At the r²SCAN level, LaScSb2 (R-3m, no. 166) shows a magnetic moment per formula unit of 0.00 μB.
At the r²SCAN level, Ti3SnO8 (Cmmm, no. 65) shows a magnetic moment of 0.00 μB/formula unit.
At the r2SCAN+U level, NaTl2Ni2F7 (I4/mmm, no. 139) shows a net magnetic moment of 0.00 μB/formula unit.
According to r²SCAN, BiCu6O8 (Fm-3m, no. 225) has a total magnetic moment of 0.00 μB/formula unit.